crystal; symmetry; theory; result
InGaSe2; P3m1; PET-OMat-S+D3(BJ) (machine-learned potential); "unit cell volume 215.0 Å³; number of formula units Z 2"
ScNi3As2; C2/m; DFT-r2SCAN; "volume of the unit cell 499.0 Å³; number of formula units Z 6; volume per atom 13.86 Å³"